{"formula": "Sn3Zn3Se4Te2", "sg": "P3m1", "xc": "SevenNet-0 (machine-learned potential)", "unit cell volume [Å³]": 377.6, "number of atoms in the cell": 12}
{"formula": "orthorhombic TaNb2Al9", "sg": "Fmmm, No. 69", "xc": "PET-MAD-S 1.6 (machine-learned potential)", "unit cell volume (Z = 4) [Å³]": 754.2}
{"formula": "tetragonal Pt4Ni4Ga", "sg": "I4/mmm, No. 139", "xc": "r2SCAN", "unit cell volume (18 atoms) [Å³]": 235.6, "volume per atom [Å³]": 13.09}
{"formula": "trigonal HgPbS", "sg": "P3m1, No. 156", "xc": "PBEsol", "unit cell volume [Å³]": 79.87, "number of atoms in the cell": 3}